First-principles data

[r²SCAN+rVV10] amorphous Si-H (19 at.% H, balance Si, density 2.291 g/cm³) (remark: a learned potential made the glass; this method failed its lab check; its conductivities tend to be low): κAF(300 K) = 0.636 W/mK, thermal diffusivity coefficient at room temperature = 0.356 mm²/s